DFT results

At the r²SCAN level, rh-In2O3 shows a specific heat at 300 K of 0.363 J/(g K).
According to r²SCAN, CaPd5In7 (Imm2) has a states at the Fermi level of 0.40 per eV per atom.
At the PBE0-1/3 level, zinc-blende SiGe (at 6 GPa) shows a computed smallest direct gap of 4.462 eV.
According to r²SCAN, an O monovacancy in amorphous O0.5714Al0.2857Mg0.1429 (site-averaged) (remark: the same calculation in HSE06 failed its lab check; a learned potential made the glass) has a transition level above valence band (+2/+1) of 3.00 eV, a transition level above valence band (+1/0) of 2.55 eV, a transition level above valence band (0/-1) of 4.54 eV, a transition level above valence band (-1/-2) of 4.28 eV, a transition level above valence band (+2/0) of 2.78 eV and a transition level above valence band (0/-2) of 4.41 eV.
According to r²SCAN shifted to the HSE06 gap with spin–orbit coupling, BaAgPoF (P4/nmm) has a refractive index at 589 nm (across c) of 3.09 and a refractive index at 589 nm (along c) of 2.94.
According to r²SCAN+rVV10, amorphous Al45W32Hf23 oxide (remark: a learned potential made the glass) has a density of 5.770 g/cm³, a Young's modulus of 82.511 GPa, a mean coordination of the cations of 5.037, a mean bond length of 1.893 Å and a formation energy of -2.901 eV/atom.
According to r²SCAN+rVV10, GaSe2 (P1) (at 600 K) has a median free path (heat carriers) of 16 nm, a median speed (heat carriers) of 1.9 km/s and a median lifetime (heat carriers) of 7.7 ps.
According to r²SCAN+SOC, the (100) face of Cu3Ge (I4/mmm) (14.7 Å thick film) (remark: doubtful: it includes the strain energy of another functional's geometry) has a surface energy of 1.35 J/m².
According to r²SCAN+U+rVV10, Ti3SeBr7 (P3) has an electron mass (in the ab plane) of 10 m_e.
According to r²SCAN+rVV10, BaCaPd (Pmma) has a quadrupole coupling size (Ca) of 2.35 MHz, a highest NQR line (Ca) of 0.492 MHz, a field gradient Vzz (Pd) of 3.48 ×10²¹ V/m², a field gradient's asymmetry (Pd) of 0.92, a quadrupole coupling size (Pd) of 55.5 MHz and a highest NQR line (Pd) of 14.9 MHz.
At the LDA level, Ca2Al2Te5 (P-3m1) shows a formation energy of -0.91 eV per atom.
According to r²SCAN, Mg2Cu3Ga4 (Fmmm) has a permittivity at 633 nm (ε1) of -23 and a permittivity at 633 nm (ε2) of 37.
According to r²SCAN+rVV10 with HSE06 band edges, the hexagonal Zr5Si3(10-10)/perovskite PrScO3(100) interface (remark: this method failed a lab check: a barrier's change between two metals on one substrate; 4f levels left out) has an electron barrier of 1.94 eV and a hole barrier of 4.12 eV.
At the r²SCAN+rVV10 level, ZrTa2Se6 (C2/m) shows a states at the Fermi level of 0.47 per eV per atom.
At the DD-r²SCANH level, a Sr-on-Ba substitution in BaGaBO3F2 (P63/m) (1/6 substitution) shows a computed widest gap near the Fermi level of 9.387 eV and a computed gap between filled and empty levels of 9.387 eV.
According to isotropic Eliashberg theory in r²SCAN, InSnTe2 (R-3m) has a superconducting temperature by isotropic Eliashberg theory in r2SCAN of 5.0 K.
According to r²SCAN, LaZrSn (I4/mmm) has an interband ε2 (0.5 eV) of 23, an interband ε2 (0.75 eV) of 22, an interband ε2 (1 eV) of 20, an interband ε2 (1.25 eV) of 22, an interband ε2 (1.5 eV) of 19 and an interband ε2 (2 eV) of 15.
At the r²SCAN with HSE06 band edges level, a Cu monovacancy in CuAlCl4 (P-42c) (remark: further charges may be stable) shows a unpaired electrons (charge 0) of 1 and a unpaired electrons (charge -1) of 0.00.
According to r²SCAN, YRuCu (Imma) has a unscreened plasma energy of free electrons of 4.27 eV, a least unscreened plasma energy over polarisations of 3.48 eV, a lowest plasmon of 13.30 eV, a plasmonic quality −ε1/ε2 at 633 nm of 0.11, a sunlight absorbed by an opaque piece of 38 % and a daylight through a 10 nm film of 18 %.
At the r²SCAN level, TiPt4Al (Cmmm) ((001) in-plane biaxial strain of +3%) shows a lowest optical phonon at the zone centre (negative if imaginary) of 46.24 cm⁻¹.
At the r²SCAN with HSE06 band edges level, a C-on-N substitution in Zn2Sn2As3N (C2) (atomic chemical potentials pinned by the products of host decomposition) shows a formation energy with Fermi level at valence band top (charge 0) of 2.35 eV and a formation energy with Fermi level at valence band top (charge -1) of 2.36 eV.
According to r²SCAN, Ca2Pd4Ga3Ge (P-4m2) has an elastic constant (C11) of 111 GPa, an elastic constant (C12) of 61.8 GPa, an elastic constant (C13) of 99.4 GPa, an elastic constant (C33) of 119 GPa, an elastic constant (C44) of 30.4 GPa and an elastic constant (C66) of 7.8 GPa.
At the HSE level, SrCa(O2)2 (C2/m) shows a computed band gap of 4.90 eV.
At the GGA-PBEsol level, MgCdSe2 (Cm) shows a mean electronic relative permittivity of 5.954 and a long-wavelength refractive index (mean over directions) of 2.440.
According to PET-MAD-S 1.6 (machine-learned potential), AgBi2F8 (C2/m) has a formation energy of -2.23 eV per atom.
At the HSE level, a Cu–Zr defect pair (Cu_i–Zr_Hf) in baddeleyite-type HfO2 (remark: shallow levels aren't counted) shows a highest stable charge of 3 e and a lowest stable charge of -1 e.
At the r²SCAN+rVV10 level, CsCoUS3 (Cmcm) shows a field gradient Vzz (Cs) of 7.93 ×10²¹ V/m², a field gradient's asymmetry (Cs) of 0.57, a quadrupole coupling size (Cs) of 0.658 MHz, a highest NQR line (Cs) of 0.136 MHz, a field gradient Vzz (Co) of 4.60 ×10²¹ V/m² and a field gradient's asymmetry (Co) of 0.43.
According to r²SCAN, CaZn2AlGa (F222) has a computed band gap of 0.00 eV.
At the GGA-PBEsol level, TaCoNiAl (F-43m) shows a density of states within about 0.2 eV of the Fermi level of 0.981 states/eV per atom and a mean Fermi velocity of 2.226 10⁵ m/s.
According to r²SCAN+rVV10, Fr2KGdAt6 (Fm-3m) has a formation energy of -1.43 eV per atom.
At the r²SCAN level, SrCaGa2Sn2 (P63/mmc) shows a quadrupole coupling size (Ca) of 0.707 MHz, a highest NQR line (Ca) of 0.152 MHz, a field gradient Vzz (Ga) of 3.55 ×10²¹ V/m², a field gradient's asymmetry (Ga) of 0.00, a quadrupole coupling size (Ga) of 14.7 MHz and a highest NQR line (Ga) of 7.34 MHz.
At the r²SCAN level, Y3PtGa3 (C2/m) shows a width of hyperbolic range of 0.00 eV and a mean interband ε2 from 800 to 2500 nm of 34.